Computed values

| compound | symmetry | system | functional | result |
|---|---|---|---|---|
| tetragonal CaCuAgSi2 | I-4m2 | - | DFT-r2SCAN | E_above_hull 41 meV per atom; cohesive energy of the solid 3.97 eV atom⁻¹; density of states at the Fermi energy 0.26 per eV per atom; bare linear specific-heat coefficient γb 3.10 mJ/(mol K²); mass density 5.05 g/cm³ |
| orthorhombic ThNi | Pnma | - | DFT-r2SCAN | E_above_hull 0.0 meV per atom; cohesive energy of the solid 5.68 eV atom⁻¹; density of states at the Fermi energy 0.80 per eV per atom; bare linear specific-heat coefficient γb 3.76 mJ/(mol K²); mass density 11.27 g/cm³; ΔEf with SOC -0.416 eV atom⁻¹ |
| trigonal Y2GaSiI2 | P3m1 | - | r2SCAN+rVV10 | E_above_hull 7 meV per atom; cohesive energy of the solid 4.43 eV atom⁻¹; density of states at the Fermi energy 0.19 per eV per atom; bare linear specific-heat coefficient γb 2.70 mJ/(mol K²); mass density 5.27 g/cm³; ΔEf with SOC -1.183 eV atom⁻¹ |
| tetragonal Fe8Be8AlSi7 | I4mm | double counting: fixed, bands: r2scan, kelvin: 600 | r2SCAN+DMFT at 600 K with a fixed double counting | DMFT magnetic-ion character of the band-edge states (lesser of the two edge values, 0 if there is no gap or a broad band defines it) 0.00 %; electronic heat capacity coefficient by DMFT 19 mJ/(mol K²) |
| hexagonal LaCu2 | P6/mmm | - | DFT-r2SCAN | entropy of lattice vibrations at 50 K 19.5 J/(mol K); entropy of lattice vibrations at 100 K 53.1 J/(mol K); entropy of lattice vibrations at 200 K 99.0 J/(mol K); entropy of lattice vibrations at 298 K 127.5 J/(mol K); entropy of lattice vibrations at 600 K 179.1 J/(mol K); entropy of lattice vibrations at 1000 K 217.2 J/(mol K) |
| triclinic Ba4Sr4Cu5Co3O24 | P1 | - | r2SCAN+U | E_above_hull 158 meV per atom; density of states at the Fermi energy 0.46 per eV per atom; bare linear specific-heat coefficient γb 43.6 mJ/(mol K²); mass density 6.24 g/cm³ |
| tetragonal Cd4OF6 | P4_2/nmc | - | DFT-r2SCAN | entropy of lattice vibrations at 50 K 28 J/(mol K); entropy of lattice vibrations at 100 K 94 J/(mol K); entropy of lattice vibrations at 200 K 217 J/(mol K); entropy of lattice vibrations at 298 K 308 J/(mol K); entropy of lattice vibrations at 600 K 487 J/(mol K); entropy of lattice vibrations at 1000 K 625 J/(mol K) |
| tetragonal CuNi2Al3 | P4/mmm | - | DFT-PBEsol | lowest zone-center optical phonon frequency (negative if imaginary) 134.1 cm^-1; orientation-averaged linear thermal expansion coefficient αL(300 K) 12.96 ppm/°C; Grüneisen constant γ at room temperature 1.975; isobaric heat capacity Cp at room temperature 138.72 J/(mol K); entropy at 298.15 K 160.80 J/(mol K) |
| cubic LaPd7 | Fm-3m | - | DFT-r2SCAN | E_above_hull 23 meV per atom; cohesive energy of the solid 4.50 eV atom⁻¹; density of states at the Fermi energy 0.89 per eV per atom; bare linear specific-heat coefficient γb 16.80 mJ/(mol K²); mass density 11.06 g/cm³ |
| tetragonal Nb3InBi | P4/nmm | - | PET-MAD, harmonic, on a structure that the potential relaxed and DFT didn't | upper-to-lower edge frequency ratio of the lowest phonon band gap (machine-learning potential, 1 if no gap) 1; vibrational zero-point energy calculated with a machine learning force field 24.3 meV per atom; MLIP vibrational entropy S_vib at 298 K 196.0 J/(mol K) |
| tetragonal PdCu12Au3 | P4/mmm | - | DFT-r2SCAN | E_above_hull 0.0 meV per atom; cohesive energy of the solid 3.88 eV atom⁻¹; density of states at the Fermi energy 0.23 per eV per atom; bare linear specific-heat coefficient γb 8.5 mJ/(mol K²); mass density 11.79 g/cm³; ΔEf with SOC -0.070 eV atom⁻¹ |
| trigonal CaAl4As4 | P-3m1 | - | a learned potential, quasi-harmonic to first order, at constant pressure, without any electrons' part, on a structure that the potential relaxed and DFT didn't | Cp at room temperature (MLIP) 202.5 J/(mol K) |
| LaPd4Sn6 | - | (001) slab, roughly 10 angstroms thick, using the ordered phase's crystallographic axes, outermost tin atoms replaced by lead | PBEsol+DMFT | Sommerfeld parameter γ 9.87 mJ/(mol K²) |
| tetragonal MgZrPt6 | P4/mmm | - | DFT-r2SCAN | E_above_hull 0.0 meV per atom; cohesive energy of the solid 6.09 eV atom⁻¹; density of states at the Fermi energy 0.68 per eV per atom; bare linear specific-heat coefficient γb 12.88 mJ/(mol K²); mass density 17.01 g/cm³; ΔEf with SOC -0.875 eV atom⁻¹ |
| Ta4AlB | P4/mcc | - | DFT-r2SCAN | E_above_hull 12 meV per atom; cohesive energy of the solid 7.38 eV atom⁻¹; density of states at the Fermi energy 0.45 per eV per atom; bare linear specific-heat coefficient γb 6.36 mJ/(mol K²); mass density 13.76 g/cm³; ΔEf with SOC -0.456 eV atom⁻¹ |
| orthorhombic TiCo6Si5 | Cmmm | at 6 GPa | PBEsol+DMFT | Sommerfeld parameter γ 26.41 mJ/(mol K²) |
| orthorhombic CoNi | Pmmn | - | DFT-r2SCAN | E_above_hull 35 meV per atom; cohesive energy of the solid 4.68 eV atom⁻¹; density of states at the Fermi energy 0.91 per eV per atom; bare linear specific-heat coefficient γb 4.26 mJ/(mol K²); mass density 9.22 g/cm³ |
| HfTiSi | P4/nmm | +1.6% uniaxial strain along [110] | PBEsol+DMFT | Sommerfeld parameter γ 7.149 mJ/(mol K²) |
| tetragonal lithium tellurate (Li2TeO4) | P4_122 | - | DFT-r2SCAN | entropy of lattice vibrations at 50 K 5.6 J/(mol K); entropy of lattice vibrations at 100 K 21.7 J/(mol K); entropy of lattice vibrations at 200 K 67.2 J/(mol K); entropy of lattice vibrations at 298 K 111.3 J/(mol K); entropy of lattice vibrations at 600 K 212.8 J/(mol K); entropy of lattice vibrations at 1000 K 296.8 J/(mol K) |
| Mn4GeS8 | - | (001) slab, roughly 14 angstroms thick, using the ordered phase's crystallographic axes, outermost sulfur atoms replaced by tellurium | PBEsol+DMFT | Sommerfeld parameter γ 73.03 mJ/(mol K²) |
| Nb2FeCo | P2/c | - | PET-OMat, harmonic, at constant volume, on a structure that the potential relaxed and DFT didn't | harmonic heat capacity at 298 K by a learned potential 93.6 J/(mol K) |
| tetragonal B2CSe | I-42d | - | DFT-r2SCAN | lowest zone-center optical phonon frequency (negative if imaginary) 248.5 cm^-1; orientation-averaged linear thermal expansion coefficient αL(300 K) 3.957 ppm/°C; in-plane (⊥ c) coefficient of linear thermal expansion at room temperature 4.701 ppm/°C; αc at room temperature 2.468 ppm/°C; Grüneisen constant γ at room temperature 0.985; isobaric heat capacity Cp at room temperature 56.80 J/(mol K) |
| tetragonal SrYPd2 | P4/mmm | - | DFT-r2SCAN | E_above_hull 19 meV per atom; cohesive energy of the solid 4.28 eV atom⁻¹; density of states at the Fermi energy 0.55 per eV per atom; bare linear specific-heat coefficient γb 5.16 mJ/(mol K²); mass density 6.87 g/cm³ |
| hexagonal La3Ni2Pt13 | P6/mmm | - | DFT-r2SCAN | E_above_hull 0.0 meV per atom; cohesive energy of the solid 6.07 eV atom⁻¹; density of states at the Fermi energy 0.68 per eV per atom; bare linear specific-heat coefficient γb 29.0 mJ/(mol K²); mass density 15.69 g/cm³; ΔEf with SOC -0.770 eV atom⁻¹ |
| La3Mg4Si4 | Immm | - | DFT-r2SCAN | E_above_hull 41 meV per atom; cohesive energy of the solid 3.92 eV atom⁻¹; density of states at the Fermi energy 0.47 per eV per atom; bare linear specific-heat coefficient γb 12.1 mJ/(mol K²); mass density 4.01 g/cm³ |
| orthorhombic Ni5Al6 | Immm | - | DFT-r2SCAN | E_above_hull 24 meV per atom; cohesive energy of the solid 4.71 eV atom⁻¹; density of states at the Fermi energy 0.41 per eV per atom; bare linear specific-heat coefficient γb 10.7 mJ/(mol K²); mass density 5.50 g/cm³ |
| CuGaO2 | R-3m | - | a learned potential, harmonic, at constant volume, without any electrons' part, on a structure that the potential relaxed and DFT didn't | harmonic heat capacity at 298 K by a learned potential 75.6 J/(mol K) |
| rhombohedral Mn2FeCo | R3m | - | PBEsol+DMFT | Sommerfeld parameter γ 24.776 mJ/(mol K²) |
| La5In4 | C2/m | - | DFT-r2SCAN | E_above_hull 34 meV per atom; cohesive energy of the solid 3.83 eV atom⁻¹; density of states at the Fermi energy 0.66 per eV per atom; bare linear specific-heat coefficient γb 13.95 mJ/(mol K²); mass density 6.33 g/cm³ |
| monoclinic Ti2Ta8Ru | C2/m | - | DFT-r2SCAN | E_above_hull 84 meV per atom; cohesive energy of the solid 7.29 eV atom⁻¹; density of states at the Fermi energy 1.16 per eV per atom; bare linear specific-heat coefficient γb 30.2 mJ/(mol K²); mass density 14.33 g/cm³; ΔEf with SOC -0.088 eV atom⁻¹ |
| rhombohedral Pt2Te3 | R-3m | - | r2SCAN+rVV10 | CV,m at 50 K 50.5 J/(mol K); CV,m at 100 K 94.5 J/(mol K); CV,m at 200 K 116.0 J/(mol K); CV,m at 298 K 120.5 J/(mol K); CV,m at 600 K 123.5 J/(mol K); CV,m at 1000 K 124.5 J/(mol K) |
| orthorhombic FeCo2B4 | Immm | - | PBEsol+DMFT | Sommerfeld parameter γ 20.783 mJ/(mol K²) |